First-principles data

We ran DFT-r2SCAN on a pair made of oxygen-site sulfur and silicon-site tin in α-quartz silicon dioxide (P3_221) and found that its E_bind ((S_O–Sn_Si)[+1] formed from S_O[+1] + Sn_Si[0], energy cost of separating the pair) is 0.66 eV and its E_bind ((S_O–Sn_Si)[0] formed from S_O[0] + Sn_Si[0], energy cost of separating the pair) is 0.84 eV.